DFT results

r2SCAN gives Zr2Ge3Te (Cmcm) a shear modulus of 43 GPa and a Young's modulus of 100 GPa.
r2SCAN predicts that lanthanum cobalt phosphide oxide (P4/nmm) has an electrons per atom (filled shells, P 3p) of 3.7, a band centre from the Fermi level (filled shells, P 3p) of -4.16 eV, an electrons per atom (filled shells, O 2p) of 4.6 and a band centre from the Fermi level (filled shells, O 2p) of -3.92 eV.
r2SCAN predicts that Ir2RuTe6 (C2/m) has a field gradient Vzz (Ru) of -3.54 ×10²¹ V/m², a field gradient's asymmetry (Ru) of 0.26, a quadrupole coupling size (Ru) of 39.4 MHz and a highest NQR line (Ru) of 11.7 MHz.
MACE-MPA-0 (machine-learned potential) gives Ag2CdHfSe2Te2 (Fmm2) a lowest optical phonon at the zone centre (negative if imaginary) of 30.84 cm⁻¹.
r2SCAN predicts that monoclinic BIT has an energy above hull of 0.0 meV/atom, a cohesive energy of 5.30 eV/atom, a density of 7.94 g/cm³ and a formation energy with spin-orbit coupling of -2.187 eV/atom. When Bi4Ti3O12 (phase not stated) is measured, the density is 7.85 g/cm³ (298 K, orthorhombic crystals).
r2SCAN predicts that GaFe2Ti3 (P4/mmm) has a Neel temperature of 751 K, a mean field temperature of 1050 K and a Curie Weiss temperature of 1030 K.
r2SCAN+rVV10 shifted to the HSE06 gap predicts that PuCdTl2Se4 (P2/m) has a computed onset above band gap of 0.05 eV, an onset of direct absorption at 10 per μm of 1.16 eV, a direct absorption at 589 nm of 9.7 per μm and an efficiency of an ideal solar cell 0.5 μm thick by direct absorption of 8.4 %.
r2SCAN gives Al5CuNi4 (P4/mmm) a bulk modulus of 168 GPa.
HSE06+BSE gives AlSCl (R3m) (under uniaxial strain of +1.6% in the [11-20] direction, other dimensions fixed) a binding energy of the lowest direct exciton of 0.519 eV, an energy of the lowest bright exciton of 4.462 eV, an onset of strong absorption (10 per μm) of 4.377 eV, a reflectance at 589 nm of 12.59 % and a refractive index at 589 nm of 2.100.
r2SCAN+rVV10, from the optical spectrum predicts that HgK (Pm-3m) has a plasma energy of the free electrons of 5.31 eV.
HSE06 gives InCuSi2O6 (R3) a computed band gap of 2.1 eV.
r2SCAN+U predicts that Mn4MgSi8O22 (P1) has a mean Bader basin volume (Mg) of 5.2 Å³, a mean Bader basin volume (Mn) of 9.6 Å³, a mean Bader basin volume (Si) of 2.8 Å³ and a mean Bader basin volume (O) of 15.6 Å³.
r2SCAN gives Y2BiSe (Fd-3m) a density of 7.008 g/cm³, a mean distance to the nearest neighbour of 2.982 Å, a lattice constant a of 12.09 Å and a mean distance from the Se site to its 6 nearest neighbours of 2.939 Å.
r2SCAN gives CuFe2Ge2 (Pmma) a log moment slope with log volume of 1.74 and a hydrostatic bulk modulus of 118 GPa.
r2SCAN gives chromium disilicide (I4/mmm) a mean Bader basin volume (Cr) of 10.0 Å³ and a mean Bader basin volume (Si) of 12.4 Å³.
WC gives Ga2As2Se3Te3 (P2/m) a computed band gap of 0.0 eV.